First-principles data

| Formula | Symmetry | Functional | Inversion energy by r2SCAN (negative if inverted) [eV] |
|---|---|---|---|
| hexagonal GeSb4Te7 | P-3m1 | r²SCAN with spin-orbit coupling | 0.01 |